{"formula": "Ga₂AlPAs₂", "sg": "Imm2", "xc": "PET-OMat-S (machine-learned potential)", "cell volume [Å³]": 272.7, "number of formula units Z": 2, "volume per atom [Å³]": 22.73}